{"compound": "Ca₂Co₃Au", "space_group": "R-3m", "system": "-1% equibiaxial strain in (10-10)", "method": "PBEsol+DMFT", "Sommerfeld coefficient γ [mJ/(mol K²)]": 132.12}
{"compound": "RhNiCuZn", "space_group": "F-43m", "system": "(110) slab, film 6.1 angstroms in thickness", "method": "PBEsol+DMFT", "Sommerfeld coefficient γ [mJ/(mol K²)]": 31.552}
{"compound": "Sc₂MoGa₅", "space_group": "I4mm", "method": "PBEsol+DMFT", "Sommerfeld coefficient γ [mJ/(mol K²)]": 9.616}
{"compound": "Ti₃Mo₂Si₂C₇", "space_group": "R3m", "method": "PBEsol+DMFT", "Sommerfeld coefficient γ [mJ/(mol K²)]": 5.66}
{"compound": "PbTiS2Se2", "space_group": "P3m1", "method": "PBEsol+DMFT", "Sommerfeld coefficient γ [mJ/(mol K²)]": 2.418}
{"compound": "Ta₃ZrTi₂N₆", "space_group": "P4/mmm", "method": "PBEsol+DMFT", "Sommerfeld coefficient γ [mJ/(mol K²)]": 12.70}
{"compound": "ZrMo₄VN₆", "space_group": "R3", "method": "PBEsol+DMFT", "Sommerfeld coefficient γ [mJ/(mol K²)]": 20.78}
{"compound": "Cu₂STe", "space_group": "I-42d", "method": "PBEsol+DMFT", "Sommerfeld coefficient γ [mJ/(mol K²)]": 6.276}